Within PBE, monoclinic Ni₃CoFe₂ (No. 5) (remark: another spin order may be lower) is found to have a magnetic moment of 8.78 μB/formula unit.

arsenopyrite-type FeAsTe was studied in r2SCAN, where its net magnetic moment equals 0.00 μB per formula unit.

cubic Pb₄KB₃N₆ (No. 229) was studied in r2SCAN, where its total magnetic moment equals 0.00 μB per formula unit.

Co2Pd9Au (P4/mmm) was studied in r2SCAN, where its total magnetic moment per formula unit equals 7.26 μB.

Within PBE+U, tetragonal Sn₆Ru₄Gd (No. 121) is found to have a total spin moment of 0.00 μB/formula unit.

tetragonal Al₆Pt₂Fe₃Mn (No. 107) was studied in PBEsol (remark: another spin order may be lower), where its net magnetic moment equals 2.44 μB/formula unit.

Within PBEsol, triclinic CdScP₈ (No. 2) is found to have a magnetic moment per formula unit of 0.00 μB.

orthorhombic WNbV₂O₈ (No. 44) was studied in r2SCAN (remark: another spin order may be lower), where its total magnetic moment per formula unit equals 4.96 μB.

tetragonal Ni₂BeOF₄ (No. 141) was studied in r2SCAN+U, where its net moment equals 4.0 μB per formula unit.

hexagonal Ir₃UB₂ (No. 191) was studied in HSE06 (remark: other calculations of this phase find no net moment), where its total magnetic moment per formula unit equals 2.02 μB.

Within r2SCAN, tetragonal K₂SrO₄ (No. 115) is found to have a total magnetic moment of 0.00 μB/formula unit.

Within HSEsol, triclinic Bi₂TlBr₇ (No. 2) is found to have a magnetic moment per formula unit of 0.00 μB.

BaPtP2O7 (C2/c) was studied in r2SCAN+rVV10, where its magnetic moment equals 0.00 μB per formula unit.

Within r2SCAN+U, monoclinic RhFeCu₂O₄ (No. 10) is found to have a net magnetic moment per formula unit of 0.00 μB.

Within r2SCAN, tetragonal SnPd₅Se₂ (No. 139) is found to have a total magnetic moment of 0.00 μB/formula unit.

Within r2SCAN, monoclinic W₂MoHfO₁₀ (No. 8) (remark: another spin order may be lower) is found to have a net magnetic moment of 1.39 μB/formula unit.